Computed values

Task: estimate the r²SCAN result for As2CrO2Y2Zn (space group P-4m2, No. 115).
Answer: interband ε2 (0.5 eV) 17, interband ε2 (0.75 eV) 5.0, interband ε2 (1 eV) 8.2, interband ε2 (1.25 eV) 5.1, interband ε2 (1.5 eV) 0.65 and interband ε2 (2 eV) 0.66

Q: What does GGA-PBEsol give for ScTiY (space group I4mm, No. 107) (in the YScZr lattice)?
A: The resistivity times mean free path, ρλ (in the basal plane) is 10.34 10⁻¹⁶ Ω m² and the resistivity times mean free path, ρλ (along c) is 21.88 10⁻¹⁶ Ω m².